DFT results

Crystal; Symmetry; Method; B [GPa]
Fe3Ca2O8; #2; r²SCAN+U; 122
PrPd2O4; I41/a; r²SCAN; 158